Calculated properties

We ran DFT-PBEsol on Sr2ZrTiO6 [I4/m, #87] and found that its volume of the unit cell (20 atoms) is 254.6 Å³.